Within r2SCAN, Ba2Sr3Si7 (P-62m) is found to have a conventional cell volume of 319.1 Å³ and a number of atoms in the cell of 12.